formula, space group, case, functional, computed smallest direct gap [eV]
Cd3Mg2Se5, R3m, +2.4% shear strain between [1-100] and [11-20], PBEsol, 0.894